First-principles data

When CuAl with Pt on 4 of 10 Cu sites is calculated with r²SCAN, the volume change relative to the constituent elements is 0.04 %, the formation enthalpy ΔH_f is -0.6166 eV/atom and the formation energy relative to competing phases is 0.0499 eV/atom.

We ran r²SCAN on stoichiometric Ni3Al4 and found that its volume change relative to the constituent elements is -4.88 %, its formation enthalpy ΔH_f is -441.56 kJ/mol, its formation energy relative to competing phases is -1.75 kJ/mol, its Young's modulus (Y) is 249.800 GPa, its bulk elastic modulus is 154.0 GPa and its G is 101.600 GPa.

When stoichiometric AgAl is calculated with r²SCAN, the volume change relative to the constituent elements is -0.38 %, the formation enthalpy ΔH_f is -4.62 kJ/mol, the formation energy relative to competing phases is -4.62 kJ/mol, the Young's modulus (Y) is 103.300 GPa, the bulk elastic modulus is 101.5 GPa and the G is 38.8 GPa.

When Ni-substituted Pd8Al21 (3 of 16 Pd sites) is calculated with r²SCAN, the volume change relative to the constituent elements is -1.52 %, the formation enthalpy ΔH_f is -0.540 eV/atom and the formation energy relative to competing phases is 0.0011 eV/atom.

When Pt-substituted Ni2In3 (3 of 8 Ni sites) is calculated with r²SCAN, the volume change relative to the constituent elements is -10.1 %, the formation enthalpy ΔH_f is -0.354 eV/atom and the formation energy relative to competing phases is 0.041 eV/atom.

When Pt-substituted Cu6Sn5 (1 of 12 Cu sites) is calculated with r²SCAN, the volume change relative to the constituent elements is -6.01 %, the formation enthalpy ΔH_f is -0.1004 eV/atom and the formation energy relative to competing phases is 0.0085 eV/atom.

When Ag3Sn in which Cu and Al respectively replace 4 of 18 Ag and 1 of 6 Sn atoms is calculated with r²SCAN (remark: it fails the test of stability), the volume change relative to the constituent elements is -4.97 %, the formation enthalpy ΔH_f is 0.0180 eV/atom and the formation energy relative to competing phases is 0.065 eV/atom.

When Bi-substituted Cu11Sb3 (1 of 6 Sb sites) is calculated with r²SCAN, the volume change relative to the constituent elements is -10.9 %, the formation enthalpy ΔH_f is 0.106 eV/atom and the formation energy relative to competing phases is 0.10 eV/atom.

When In-substituted CuSn (3 of 10 Sn sites) is calculated with r²SCAN, the volume change relative to the constituent elements is -4.31 %, the formation enthalpy ΔH_f is -0.0476 eV/atom and the formation energy relative to competing phases is -0.0031 eV/atom.

When Ga-substituted AuPb2 (8 of 16 Pb sites) is calculated with r²SCAN (remark: it fails the test of stability), the volume change relative to the constituent elements is -2.46 %, the formation enthalpy ΔH_f is -0.0558 eV/atom and the formation energy relative to competing phases is 0.0976 eV/atom.

When PdSn with Fe on 2 of 12 Pd sites is calculated with r²SCAN (remark: it fails the test of stability), the volume change relative to the constituent elements is -8.40 %, the formation enthalpy ΔH_f is -0.432 eV/atom and the formation energy relative to competing phases is 0.056 eV/atom.

We ran r²SCAN on Al-substituted CoSb2 (5 of 16 Sb sites) (remark: it fails the test of stability) and found that its volume change relative to the constituent elements is -10.9 %, its formation enthalpy ΔH_f is 0.00847 eV/atom and its formation energy relative to competing phases is 0.31 eV/atom.

When Ag3Sn in which Ni and Zn respectively replace 4 of 18 Ag and 1 of 6 Sn atoms is calculated with r²SCAN (remark: it fails the test of stability), the volume change relative to the constituent elements is -6.65 %, the formation enthalpy ΔH_f is 0.000452 eV/atom and the formation energy relative to competing phases is 0.099 eV/atom.

When Pd5Al3 in which Zn and Ga respectively replace 8 of 20 Pd and 6 of 12 Al atoms is calculated with r²SCAN (remark: it fails the test of stability), the volume change relative to the constituent elements is -8.90 %, the formation enthalpy ΔH_f is -0.541 eV/atom and the formation energy relative to competing phases is 0.058 eV/atom.

When Fe-substituted Ni3Sn4 (3 of 9 Ni sites) is calculated with r²SCAN, the volume change relative to the constituent elements is -10.8 %, the formation enthalpy ΔH_f is -0.141 eV/atom and the formation energy relative to competing phases is 0.023 eV/atom.

We ran r²SCAN on Ga-substituted AgIn2 (3 of 16 In sites) and found that its volume change relative to the constituent elements is -3.57 %, its formation enthalpy ΔH_f is -0.00765 eV/atom and its formation energy relative to competing phases is 0.032 eV/atom.

We ran r²SCAN on Sn-substituted AuIn2 (3 of 14 In sites) and found that its volume change relative to the constituent elements is 1.94 %, its formation enthalpy ΔH_f is -0.280 eV/atom and its formation energy relative to competing phases is 0.0017 eV/atom.

We ran r²SCAN on NiAl with Fe on 4 of 10 Ni sites and Ga on 5 of 10 Al sites (remark: it fails the test of stability) and found that its volume change relative to the constituent elements is -14.55 %, its formation enthalpy ΔH_f is -0.3461 eV/atom and its formation energy relative to competing phases is 0.0955 eV/atom.

We ran r²SCAN on Pt-substituted Ni13In9 (5 of 13 Ni sites) and found that its volume change relative to the constituent elements is -13.0 %, its formation enthalpy ΔH_f is -0.323 eV/atom and its formation energy relative to competing phases is 0.062 eV/atom.

We ran r²SCAN on Bi-substituted AgIn2 (2 of 16 In sites) and found that its volume change relative to the constituent elements is -4.65 %, its formation enthalpy ΔH_f is -0.0195 eV/atom and its formation energy relative to competing phases is 0.024 eV/atom.

We ran r²SCAN on Cu9In4 in which Au and Sn respectively replace 11 of 36 Cu and 3 of 16 In atoms (remark: it fails the test of stability) and found that its volume change relative to the constituent elements is -7.73 %, its formation enthalpy ΔH_f is -0.0631 eV/atom and its formation energy relative to competing phases is 0.081 eV/atom.

When stoichiometric Ni3Ga is calculated with r²SCAN, the volume change relative to the constituent elements is -12.6 %, the formation enthalpy ΔH_f is -107.2 kJ/mol, the formation energy relative to competing phases is -14.8 kJ/mol, the Young's modulus (Y) is 237 GPa, the bulk elastic modulus is 203 GPa and the G is 91 GPa.

We ran r²SCAN on Co-substituted PtAl2 (2 of 7 Pt sites) (remark: it fails the test of stability) and found that its volume change relative to the constituent elements is 7.88 %, its formation enthalpy ΔH_f is -0.745 eV/atom and its formation energy relative to competing phases is 0.073 eV/atom.

When Ni2In in which Au and Al respectively replace 5 of 16 Ni and 4 of 8 In atoms is calculated with r²SCAN, the volume change relative to the constituent elements is -10.2 %, the formation enthalpy ΔH_f is -0.246 eV/atom and the formation energy relative to competing phases is 0.11 eV/atom.